DFT results

formula & symmetry & theory & result \\
\hline
MgCd2SSe2 & Cmc21 & DFT (PBEsol) & volume of the unit cell (24 atoms) 628.4 Å³; volume per atom 26.18 Å³ \\
BiVO4 & Pbcn & HSE06 hybrid DFT & conventional cell volume 322.5 Å³; number of atoms in the cell 24 \\
hexagonal SrPdSb & P6$_3$/mmc, hexagonal & SevenNet-0 (machine-learned potential) & unit cell volume (6 atoms) 166.2 Å³ \\
cubic Hg$_3$CdTe$_4$ & P$\bar{4}$3m, cubic & HSEsol & unit cell volume (8 atoms) 271.7 Å³; volume per atom 33.96 Å³ \\